r2SCAN+rVV10 run on (C4H4N2)(C4H4O4) [P-1, No. 2] finished: EFG V_zz (N) = -9.00 ×10²¹ V/m², EFG asymmetry parameter η at the N site = 0.46, N quadrupolar coupling magnitude = 4.45 MHz, frequency of the uppermost N NQR line = 3.85 MHz
r2SCAN+U run on Pu2O2Cl5 [Cmmm, No. 65] finished: EFG V_zz (O) = 5.63 ×10²¹ V/m², EFG asymmetry parameter η at the O site = 0.07, O quadrupolar coupling magnitude = 3.49 MHz, frequency of the uppermost O NQR line = 1.04 MHz
r2SCAN+rVV10 run on SnY4Te3 [Cmmm, No. 65] finished: EFG V_zz (Sn) = 0.75 ×10²¹ V/m², EFG asymmetry parameter η at the Sn site = 0.99
r2SCAN+rVV10 run on Ag8GeTe6 [P1, No. 1] finished: EFG V_zz (Ge) = 2.57 ×10²¹ V/m², EFG asymmetry parameter η at the Ge site = 0.85, Ge quadrupolar coupling magnitude = 12.2 MHz, frequency of the uppermost Ge NQR line = 1.91 MHz
r²SCAN run on NbNaN2 [R-3m, No. 166] finished: EFG V_zz (Na) = -1.02 ×10²¹ V/m², EFG asymmetry parameter η at the Na site = 0.00, Na quadrupolar coupling magnitude = 2.55 MHz, frequency of the uppermost Na NQR line = 1.28 MHz, EFG V_zz (Nb) = 1.53 ×10²¹ V/m², EFG asymmetry parameter η at the Nb site = 0.00
r2SCAN+rVV10 run on ordered Y3SbTe1.5Se0.5 [C2/m, No. 12] finished: EFG V_zz (Sb) = -1.45 ×10²¹ V/m², EFG asymmetry parameter η at the Sb site = 0.99, Sb quadrupolar coupling magnitude = 19.0 MHz, frequency of the uppermost Sb NQR line = 5.04 MHz, EFG V_zz (Se) = -2.58 ×10²¹ V/m², EFG asymmetry parameter η at the Se site = 0.47
r2SCAN+rVV10 run on C11H10AuCl4N [P-1] finished: EFG V_zz (N) = 1.51 ×10²¹ V/m², EFG asymmetry parameter η at the N site = 0.85, N quadrupolar coupling magnitude = 0.745 MHz, frequency of the uppermost N NQR line = 0.717 MHz
r2SCAN+U+rVV10 run on Tl3FeCl6 [Cmc21] finished: EFG V_zz (Fe) = 1.82 ×10²¹ V/m², EFG asymmetry parameter η at the Fe site = 0.91
r²SCAN run on Pt5NiFe2 [Pbam, No. 55] finished: EFG V_zz (Fe) = -1.68 ×10²¹ V/m², EFG asymmetry parameter η at the Fe site = 0.33, EFG V_zz (Ni) = 1.43 ×10²¹ V/m², EFG asymmetry parameter η at the Ni site = 0.65, Ni quadrupolar coupling magnitude = 5.60 MHz, frequency of the uppermost Ni NQR line = 2.99 MHz
r²SCAN run on LaLiOS [P4/nmm, No. 129] finished: EFG V_zz (S) = -0.88 ×10²¹ V/m², EFG asymmetry parameter η at the S site = 0.00, S quadrupolar coupling magnitude = 1.48 MHz, frequency of the uppermost S NQR line = 0.739 MHz
r²SCAN run on Cu5SrP3 [Cmcm, No. 63] finished: EFG V_zz (Sr) = -0.57 ×10²¹ V/m², EFG asymmetry parameter η at the Sr site = 0.76, Sr quadrupolar coupling magnitude = 4.22 MHz, frequency of the uppermost Sr NQR line = 0.668 MHz
r²SCAN run on RuMg3 [Pmmn, No. 59] finished: EFG V_zz (Ru) = -4.33 ×10²¹ V/m², EFG asymmetry parameter η at the Ru site = 0.32, Ru quadrupolar coupling magnitude = 48.1 MHz, frequency of the uppermost Ru NQR line = 14.2 MHz
r2SCAN+U run on BaSrCrO4 [P21/m] finished: EFG V_zz (Ba) = -7.87 ×10²¹ V/m², EFG asymmetry parameter η at the Ba site = 0.38, Ba quadrupolar coupling magnitude = 44.9 MHz, frequency of the uppermost Ba NQR line = 23.0 MHz, EFG V_zz (Sr) = -6.28 ×10²¹ V/m², EFG asymmetry parameter η at the Sr site = 0.45
r²SCAN run on AlZnV6 [Amm2, No. 38] finished: EFG V_zz (Zn) = -1.09 ×10²¹ V/m², EFG asymmetry parameter η at the Zn site = 0.52, Zn quadrupolar coupling magnitude = 3.22 MHz, frequency of the uppermost Zn NQR line = 0.921 MHz, EFG V_zz (Al) = -0.34 ×10²¹ V/m², EFG asymmetry parameter η at the Al site = 0.10
r²SCAN run on Ni4YAs [Cmmm, No. 65] finished: EFG V_zz (Y) = 8.98 ×10²¹ V/m², EFG asymmetry parameter η at the Y site = 0.89, EFG V_zz (As) = -1.62 ×10²¹ V/m², EFG asymmetry parameter η at the As site = 0.48, As quadrupolar coupling magnitude = 12.2 MHz, frequency of the uppermost As NQR line = 6.32 MHz
r²SCAN run on BiZnZr6 [Pm-3, No. 200] finished: EFG V_zz (Zr) = 9.04 ×10²¹ V/m², EFG asymmetry parameter η at the Zr site = 0.62, Zr quadrupolar coupling magnitude = 38.5 MHz, frequency of the uppermost Zr NQR line = 10.8 MHz, EFG V_zz (Zn) = 0.00 ×10²¹ V/m², EFG V_zz (Bi) = 0.00 ×10²¹ V/m²